Computed values

## CoTa2O6 in P42/mnm
HSE06, on the structure from r2SCAN+U, of the electrons alone, at long wavelengths results
birefringence Δn: 0.080
refractive index (RI): 2.193

## Sr5Mo2N7 in P-1
r2SCAN, of the electrons alone, at long wavelengths results
birefringence Δn: 0.123
refractive index (RI): 2.306

## tetragonal BeSiP2 in P-4m2, #115
r2SCAN, of the electrons alone, at long wavelengths results
birefringence Δn: 0.014
refractive index (RI): 2.946

## cubic IrB in F-43m, #216
HSEsol, of the electrons alone, at long wavelengths results
birefringence Δn: 0.000
refractive index (RI): 6.500

## tetragonal Ga2Te in P42/ncm, #138
r2SCANh, of the electrons alone, at long wavelengths results
birefringence Δn: 0.094
refractive index (RI): 3.396